First-principles data

MgMn2Hg2Te5 in #8 ((010)-layered antiferromagnetic order) was studied in BEEF-vdW (remark: doubtful: it includes the strain energy of another functional's geometry), where its energy relative to the ferromagnetic start equals -43.98 meV per Mn atom.